Simulation summary

Q: What does r2SCAN give for orthorhombic Sc(TeO3)Cl (space group No. 62)?
A: The main component Vzz of the EFG tensor at Sc is -4.91 ×10²¹ V/m², the EFG asymmetry (Sc) is 0.65, the size of the Sc NMR quadrupolar coupling CQ is 26.1 MHz, the frequency of the uppermost Sc NQR line is 5.35 MHz, the main component Vzz of the EFG tensor at Te is -46.8 ×10²¹ V/m² and the EFG asymmetry (Te) is 0.32.

Task: estimate the r2SCAN result for tetragonal Pd5ZnSb (palladium zinc antimonide) (space group No. 123).
Answer: Sb 5p PDOS per atom integrated over occupied states 3.2 and Sb 5p-band center vs. EF (occupied states) -4.00 eV

Q: What does HSE06+D3 give for zincochromite (zinc chromite)?
A: The elastic stiffness c33 is 293 GPa, the elastic stiffness c44 is 99.1 GPa and the elastic stiffness c66 is 99.1 GPa.

Q: What does r2SCAN+DMFT at 600 K with a fixed double counting, paramagnetic give for orthorhombic intermetallic YNiSn3 (space group No. 57)?
A: The DMFT gap in the paramagnetic phase is 0.0 eV, the m*/m_DFT from DMFT is 1.10, the Sommerfeld coefficient γ per formula unit from DMFT is 5.3 mJ/(mol K²), the largest equal-time local moment ⟨m_z²⟩^(1/2) from dynamical mean-field theory (DMFT) is 0.97 μB and the maximum persistent local magnetic moment along one axis in the paramagnetic state (DMFT) is 0.00 μB.